DFT results

r²SCAN+U shifted to the HSE06 gap run on B7 Br1 Mn3 O13 [F-43c] finished: onset of direct absorption at 10 per μm = 6.75 eV, direct absorption at 589 nm = 0.00 per μm, efficiency of an ideal solar cell 0.5 μm thick by direct absorption = 0.0 %
r²SCAN run on Ir2 Mg4 Sr1 [P4_2/mnm] finished: mean Bader charge (Sr) = 1.36 e, mean Bader charge (Mg) = 1.43 e, mean Bader charge (Ir) = -3.53 e
r²SCAN+U+rVV10 run on VO(H2PO2)2·H2O [C2/c] finished: energy above hull = 106 meV/atom, density = 2.40 g/cm³
r²SCAN+rVV10 run on Br6 Hg1 Pb1 Tl2 [R3] finished: volume = 34.7 Å³/atom